Simulation summary

At the r2SCAN level, RhPd$_3$Si$_2$ [Pn$\bar{3}$m] shows a unit-cell volume (Z = 2) of 179.4 Å³.
According to r2SCAN, InTaO [P4mm] has a conventional cell volume (Z = 24) of 1251 Å³ and a volume per atom of 17.37 Å³.
At the r2SCAN level, CoPdGe$_2$ [P2$_1$/m] shows a unit cell volume of 116.1 Å³ and a number of formula units Z of 2.
According to PBEsol, PdFe$_2$ [Immm] has a conventional cell volume of 76.04 Å³ and a number of formula units Z of 2.
At the r2SCAN level, CaRu$_2$BGe$_2$ [P4/mmm] shows a cell volume V of 94.73 Å³ and a number of formula units Z of 1.
At the r²SCAN+rVV10 level, K$_2$AgTaS$_4$ [Fddd] shows a unit cell volume of 1728 Å³ and a number of formula units Z of 8.
According to AM05, 2H-copper indium oxide has a cell volume (8 atoms) of 111.3 Å³.
At the HSE06 level, Ti3Po2O10 [Pbcn] shows a unit cell volume (Z = 4) of 691.2 Å³ and a volume per atom of 11.52 Å³.
At the r2SCAN level, YBiSb$_2$O$_8$ [P2/c] shows a unit cell volume (Z = 2) of 311.8 Å³ and a volume per atom of 12.99 Å³.
According to r2SCAN, NaSc2Ti2O4 [P-3m1] has a cell volume V (Z = 1) of 106.6 Å³.
At the MACE-MPA-0 (machine-learned potential) level, InSc$_2$N$_3$ [Amm2] shows a cell volume V of 333.9 Å³, a number of atoms in the cell of 24 and a volume per atom of 13.91 Å³.
According to HSE06, CaOF [C2/m] has a conventional cell volume of 158.3 Å³, a number of formula units Z of 4 and a volume per atom of 13.19 Å³.
According to HSEsol, GdRu$_2$ [P6$_3$/mmc] has a volume of the conventional unit cell (Z = 4) of 208.0 Å³.
At the r2SCAN level, CsPd$_3$TlPb$_4$ [Pmmm] shows a unit-cell volume (Z = 1) of 282.2 Å³ and a volume per atom of 31.36 Å³.
At the PBEsol level, ordered In$_{0.2}$Ga$_{0.2}$Al$_{0.6}$P [Imm2] shows a volume of the conventional unit cell of 425.9 Å³ and a number of atoms in the cell of 20.
At the PBE+D3(BJ) level, Hg2Zn2SeSTe2 [Pmm2, orthorhombic] shows a unit-cell volume of 223.8 Å³ and a number of formula units Z of 1.
According to rigid-ion Morse (force field), TiSiO4 [P2/c] (remark: doubtful: it relaxed to a cell whose proportions differ from the given one's by over 8%) has a unit cell volume (12 atoms) of 123.0 Å³.
According to PBEsol, CuCr4AlSe8 [F-43m] has a conventional cell volume of 1115 Å³ and a number of formula units Z of 4.
According to r2SCAN, TaNb$_3$N$_4$ [Fmm2] has a unit-cell volume of 347.2 Å³, a number of formula units Z of 4 and a volume per atom of 10.85 Å³.
According to LDA, zircon lutetium orthovanadate has a unit cell volume (24 atoms) of 296.0 Å³.
According to r2SCAN, K$_4$PtPd [R$\bar{3}$m] has a volume of the conventional unit cell (hexagonal axes) of 669.3 Å³, a number of atoms in the cell of 18 and a volume per atom of 37.18 Å³.
According to PET-OMAD-S (machine-learned potential), Ba4Sr3Ca2 [C2/m] has a cell volume of 919.9 Å³ and a number of formula units Z of 2.
At the PET-MAD-S 1.6 (machine-learned potential) level, F6InSc [P-3m1] shows a cell volume V (8 atoms) of 99.42 Å³.
At the HSE06 level, Ti$_2$CuAl$_3$ [Cmmm] shows a unit cell volume of 181.4 Å³ and a number of atoms in the cell of 12.
According to PET-OMat-S (machine-learned potential), Lu$_2$Zn$_{17}$ [R$\bar{3}$m] has a cell volume V (hexagonal axes, Z = 3) of 904.0 Å³.
According to SevenNet-l3i5 (machine-learned potential), W5Mo4Fe [P4/mmm] has a unit cell volume (Z = 1) of 154.8 Å³ and a volume per atom of 15.48 Å³.
At the r²SCAN+D3(BJ) level, C12H6Te6 [C2/c] shows a conventional cell volume (96 atoms) of 1703 Å³.
At the r²SCAN+U level, V$_8$O$_8$(CO$_2$)F$_8$ [P$\bar{1}$] shows a cell volume (Z = 1) of 326.2 Å³ and a volume per atom of 12.08 Å³.
According to PET-MAD-S 1.6 (machine-learned potential), CsInCl$_2$ [Cmcm] has a volume of the conventional unit cell of 570.1 Å³ and a number of atoms in the cell of 16.
At the PET-OMat-S (machine-learned potential) level, La$_3$CuHfS$_7$ [P6$_3$] (remark: doubtful: it relaxed to a cell whose proportions differ from the given one's by over 8%) shows a unit-cell volume (Z = 2) of 577.2 Å³.
According to MS2, Pb$_4$(BO$_3$)$_2$(SO$_4$) [P2$_1$/c] has a unit cell volume (68 atoms) of 992.8 Å³ and a volume per atom of 14.60 Å³.
At the r2SCAN level, IrCuMgGa [I$\bar{4}$m2] shows a cell volume V of 112.1 Å³ and a number of atoms in the cell of 8.